CaF2-type NiSi2 was studied in GFN1-xTB (tight binding), where its unit cell volume (12 atoms) equals 179.6 Å³ and its volume per atom equals 14.97 Å³.
δ-PbCsI3 in Pnma, orthorhombic was studied in MACE-MPA-0 (machine-learned potential), where its unit cell volume equals 973.1 Å³ and its number of formula units Z equals 4.
PbSnZn2As2Sb2 in P1, triclinic was studied in DFT (PBEsol), where its unit cell volume equals 458.1 Å³ and its number of formula units Z equals 2.
Ti2BiLiO6 in R3, rhombohedral was studied in SevenNet-0 (machine-learned potential), where its unit cell volume (hexagonal axes) equals 353.8 Å³ and its number of formula units Z equals 3.
Within rev-vdW-DF2, Ti3Se5Te in R3, rhombohedral is found to have a unit cell volume (hexagonal axes) of 605.1 Å³ and a number of formula units Z of 3.
AuY15Si16 in Cmm2, orthorhombic was studied in r2SCAN meta-GGA, where its unit cell volume (64 atoms) equals 1379 Å³ and its volume per atom equals 21.55 Å³.
AgInTeSe in C2 was studied in r2SCAN meta-GGA, where its unit cell volume equals 495.6 Å³ and its number of atoms in the cell equals 16.
Within DFT (PBEsol), hexagonal La2O2S in P-3m1 is found to have a unit cell volume of 96.25 Å³ and a number of formula units Z of 1.